* Fe3Cr2F15 (C2/c): r2SCAN+U conventional cell volume (Z = 4) 980.8 Å³
* tetragonal silicon(IV) selenide (SiSe2) (P4_2/nmc, No. 137): HSE06+D3 conventional cell volume (Z = 8) 572.4 Å³